First-principles data

With r²SCAN+rVV10, we obtain for K2CePd3S6 (space group #69) a conventional cell volume of 2267 Å³ and a number of atoms in the cell of 96.

Calculations on Ge4Se3Te (space group Pm) with rev-vdW-DF2 yield a conventional cell volume (8 atoms) of 197.8 Å³.

With PET-MAD-S 1.6 (machine-learned potential), we obtain for gray antimony (Sb) a cell volume (hexagonal axes) of 190.1 Å³ and a number of atoms in the cell of 6.

Calculations on CsInSn<sub>2</sub>S<sub>6</sub> (space group P-31m, #162) with DFT (PBE) yield a volume of the unit cell (Z = 1) of 317.7 Å³.

Calculations on CoHf<sub>2</sub>NbS<sub>6</sub> (space group R-3, #148) with DFT (r2SCAN) yield a unit-cell volume (hexagonal axes, Z = 3) of 567.9 Å³.

Calculations on Al<sub>4</sub>NP<sub>3</sub> (space group Amm2, #38) with GFN1-xTB (tight binding) yield a volume of the conventional unit cell (16 atoms) of 309.7 Å³.

Calculations on Co<sub>2</sub>PtNi<sub>3</sub> (space group R-3m, #166) with PET-OMat-S (machine-learned potential) yield a unit cell volume (hexagonal axes) of 422.1 Å³ and a number of formula units Z of 6.

With DFT (r2SCAN), we obtain for Y<sub>3</sub>Ir<sub>2</sub>Ge<sub>6</sub> (space group Immm, #71) a unit cell volume of 440.9 Å³ and a number of formula units Z of 2.

Calculations on RbMg<sub>4</sub>P<sub>2</sub>As (space group P4/mmm, #123) with DFT (LDA) yield a volume of the unit cell (Z = 1) of 189.0 Å³.

Calculations on Y<sub>3</sub>ScSi<sub>6</sub>N<sub>8</sub>O<sub>6</sub> (space group Cm, #8) with MACE-MPA-0 (machine-learned potential) yield a unit-cell volume of 567.3 Å³ and a number of atoms in the cell of 48.

With hybrid DFT (HSE06), we obtain for ilmenite FeTiO3 (space group R-3) a cell volume V (hexagonal axes) of 315.0 Å³ and a number of formula units Z of 6.

Calculations on LaH2Cl (space group R-3m) with PET-OMAD-S+D3(BJ) (machine-learned potential) yield a cell volume (hexagonal axes) of 389.1 Å³ and a number of formula units Z of 6.